First-principles data

Task: estimate the the bands' velocities (r2SCAN, with PBEsol's spin-orbit correction) result for intermetallic TaMo (#74) (spin-orbit: if heavy).
Answer: unscreened free-carrier plasma energy (r2SCAN meta-GGA, any SOC correction included) 6.29 eV